DFT results

According to DFT (r2SCAN), ScRe2 [P63/mmc] has a cell volume (12 atoms) of 205.7 Å³. According to MACE-MPA-0 (machine-learned potential), tetragonal VMoTaO6 [P-421m, no. 113] (remark: doubtful: it relaxed to a cell whose proportions differ from the given one's by over 8%) has a cell volume (Z = 2) of 212.7 Å³. According to DFT (PBEsol), rhombohedral Hg2Cd3S2Se3 [R3m, no. 160] has a cell volume (hexagonal axes) of 814.0 Å³, a number of formula units Z of 3 and a volume per atom of 27.13 Å³. According to rev-vdW-DF2, TlCl [Cmcm] has a cell volume (Z = 4) of 243.1 Å³ and a volume per atom of 30.39 Å³. According to DFT (r2SCAN), tetragonal MgRuGe [I4mm, no. 107] has a cell volume of 91.14 Å³, a number of atoms in the cell of 6 and a volume per atom of 15.19 Å³. According to HSE03, tetragonal Cd8Al [I4/mmm, no. 139] has a cell volume of 394.0 Å³ and a number of atoms in the cell of 18. According to DFT (PBEsol), Sb3Al2P3As2 [R3m] has a cell volume (hexagonal axes) of 793.2 Å³ and a number of formula units Z of 3. According to r2SCAN+rVV10, tetragonal Al2BiAs [I-42d, no. 122] has a cell volume of 429.4 Å³ and a number of formula units Z of 4. At the DFT (PBEsol) level, layered LiRhO2 [R-3m] shows a cell volume (hexagonal axes, Z = 3) of 112.1 Å³. At the DFT (r2SCAN) level, tetragonal CoNiGe2 [P4/mmm, no. 123] shows a cell volume (4 atoms) of 49.64 Å³. According to DFT (r2SCAN), bct5 Si [I4/mmm] has a cell volume of 69.88 Å³, a number of atoms in the cell of 4 and a volume per atom of 17.47 Å³. According to DFT (PBEsol), monoclinic TiSiO4 [P2, no. 3] has a cell volume (18 atoms) of 285.5 Å³. At the DFT (PBEsol) level, MnIr4CuGa2 [P4/mmm] shows a cell volume of 106.7 Å³, a number of atoms in the cell of 8 and a volume per atom of 13.34 Å³. At the PET-MAD-S 1.6 (machine-learned potential) level, PtTeO4 [I-4] shows a cell volume (12 atoms) of 181.3 Å³. According to PBE+D3(BJ), monoclinic Ti2WMoSe4Te3S [Pm, no. 6] has a cell volume (12 atoms) of 259.2 Å³ and a volume per atom of 21.60 Å³. According to r2SCAN+U, trigonal Ca3Co2O5 [P-3m1, no. 164] has a cell volume (Z = 3) of 359.4 Å³ and a volume per atom of 11.98 Å³. According to DFT (r2SCAN), Zr2CH [P3m1] has a cell volume (Z = 1) of 52.88 Å³. At the DFT (PBEsol) level, trigonal AgAlS2 [P3m1, no. 156] shows a cell volume of 71.44 Å³ and a number of atoms in the cell of 4. According to DFT (r2SCAN), orthorhombic AgAu5Cu [Imm2, no. 44] has a cell volume of 234.1 Å³ and a number of formula units Z of 2. At the PET-OMat-S+D3(BJ) (machine-learned potential) level, K3BAs2 [C2/c] shows a cell volume (Z = 4) of 723.4 Å³. According to r2SCAN+D3(BJ)-ATM, monoclinic FrSeO2F [P21/m, no. 11] has a cell volume (10 atoms) of 235.5 Å³ and a volume per atom of 23.55 Å³. At the optB88-vdW level, 1T-PtSe2 [P-3m1] shows a cell volume of 66.58 Å³ and a number of formula units Z of 1. According to r2SCAN+rVV10, hexagonal KTi3Bi5 [P6/mmm, no. 191] has a cell volume (Z = 1) of 263.1 Å³. At the r2SCAN+rVV10 level, monoclinic LiGdGe30Te24Se8 [Cm, no. 8] shows a cell volume (128 atoms) of 3365 Å³. At the DFT (PBEsol) level, chalcopyrite LiInTe2 shows a cell volume of 518.4 Å³ and a number of formula units Z of 4. According to DFT (PBEsol), tetragonal Y2TiMoO8 [I-4, no. 82] has a cell volume of 286.0 Å³, a number of atoms in the cell of 24 and a volume per atom of 11.91 Å³. At the DFT (r2SCAN) level, cubic K3InBr3Cl [Pm-3m, no. 221] shows a cell volume (Z = 1) of 280.1 Å³. According to DFT (PBEsol), hexagonal Hf4CuN2S [P-6m2, no. 187] has a cell volume of 114.2 Å³, a number of formula units Z of 1 and a volume per atom of 14.27 Å³. According to DFT (r2SCAN), orthorhombic ScPdSi [Pnma, no. 62] has a cell volume of 198.4 Å³ and a number of formula units Z of 4. According to PET-MAD-S 1.6 (machine-learned potential), hexagonal InN [P63/mmc, no. 194] has a cell volume of 51.76 Å³, a number of atoms in the cell of 4 and a volume per atom of 12.94 Å³. At the Stillinger-Weber (force field) level, rhombohedral ordered Hg0.6Zn0.4Te [R3m, no. 160] shows a cell volume (hexagonal axes, 30 atoms) of 942.1 Å³. According to r2SCAN+D4, tetradymite-type Sb2Te2Se [R-3m] has a cell volume (hexagonal axes, Z = 3) of 469.5 Å³ and a volume per atom of 31.30 Å³.